Simulation summary

ordered Hf0.25Ti0.75O2 (space group Pmmm) by PET-OMAD-S+D3(BJ) (machine-learned potential) → cell volume 128.4 Å³, number of atoms in the cell 12
β-LiRhO2 by r2SCAN → cell volume (Z = 16) 609.9 Å³
ZrAlGe (space group P-62m) by OFR2 → cell volume (Z = 3) 156.7 Å³, volume per atom 17.41 Å³
Gd3Au6Al2 (space group Im-3m) by PBE+U → cell volume 972.0 Å³, number of atoms in the cell 44, volume per atom 22.09 Å³
Ga (space group R-3m) by PET-OMat-S (machine-learned potential) → cell volume (hexagonal axes) 823.4 Å³, number of atoms in the cell 36
CaB6 (space group Pm-3m) by PBEsol → cell volume (Z = 1) 70.48 Å³, volume per atom 10.07 Å³
K4Mg2SnSi (space group Amm2) by PET-OMat-S (machine-learned potential) → cell volume 596.3 Å³, number of formula units Z 2
Zn4S2SeTe (space group P-4m2) by HSE06 → cell volume 182.7 Å³, number of formula units Z 1
ZnGa6Al2 (space group P-6m2) by r2SCAN → cell volume 154.0 Å³, number of atoms in the cell 9
Zr3SiO8 (space group I-42m) by LDA → cell volume (24 atoms) 248.6 Å³
D022 TaAl3 (space group I4/mmm) by vdW-DF-cx → cell volume (Z = 2) 126.8 Å³
CSi3 (space group R3m) by MACE-MPA-0 (machine-learned potential) → cell volume (hexagonal axes) 176.1 Å³, number of formula units Z 3
GaAlP2 (space group R3m) by GFN1-xTB (tight binding) → cell volume (hexagonal axes) 262.9 Å³, number of formula units Z 3
zinc-blende cobalt mononitride by BLYP → cell volume 79.95 Å³, number of atoms in the cell 8
Ga4S3Te3 (space group Immm) by LDA → cell volume 420.5 Å³, number of formula units Z 2
Ni3Ti2S2 (space group R-3m) by PBEsol → cell volume (hexagonal axes, Z = 3) 273.5 Å³, volume per atom 13.02 Å³
Ag2TiWO6 (space group R3) by CHGNet 0.3.0+D3(BJ) (machine-learned potential) → cell volume (hexagonal axes, Z = 3) 392.3 Å³, volume per atom 13.08 Å³
CaMg2MnSe4 (space group Fmmm) by PBEsol (remark: doubtful: it relaxed to a cell whose proportions differ from the given one's by over 8%) → cell volume (32 atoms) 680.1 Å³
CaSiTeO6 (space group P-31c) by r2SCAN → cell volume (18 atoms) 212.8 Å³
Li2ZnGeO4 (lithium zinc germanate) (space group Pc) by r2SCAN → cell volume 173.3 Å³, number of atoms in the cell 16
δ-tungsten mononitride by PBE → cell volume (Z = 1) 20.70 Å³
BaAl2Te4 (space group P4/nbm) by HSE06 → cell volume (Z = 2) 500.3 Å³
HgInPTe (space group R3m) by PBEsol → cell volume (hexagonal axes, Z = 3) 353.9 Å³
C8H6ClN (space group P-1) by HSE06+D3 → cell volume (32 atoms) 370.0 Å³
LiCuGa2Se2S2 (space group C2) by PET-OMat-S+D3(BJ) (machine-learned potential) → cell volume 325.8 Å³, number of formula units Z 2
Ba5Hf4Te13 (space group I4/mmm) by MACE-MPA-0 (machine-learned potential) → cell volume (44 atoms) 1601 Å³, volume per atom 36.38 Å³
Cd2SiO4 (cadmium orthosilicate) (space group Fddd) by PBE0 → cell volume 704.5 Å³, number of atoms in the cell 56
NiV2S4 (space group C2/m) by MACE-MPA-0 (machine-learned potential) → cell volume 207.7 Å³, number of formula units Z 2, volume per atom 14.83 Å³
Li2HgSnSeTe3 (space group Cm) by PET-OMat-S (machine-learned potential) → cell volume 511.4 Å³, number of formula units Z 2
CaMg2Se3 (space group Immm) by PBEsol → cell volume (12 atoms) 263.9 Å³
KIrTe2 (space group P-3m1) by GAM → cell volume 118.5 Å³, number of atoms in the cell 4
1T-PtSe2 (space group P-3m1) by rev-vdW-DF2 → cell volume (Z = 1) 61.72 Å³